Calculated properties

With r²SCAN+rVV10, we obtain for Cs2C2O4 [P21/c] a cell volume V (Z = 4) of 596.8 Å³ and a volume per atom of 18.65 Å³. Calculations on SrCa₂LaNi [P4/mmm, tetragonal] with vdW-DF yield a cell volume V (Z = 1) of 182.0 Å³ and a volume per atom of 36.40 Å³.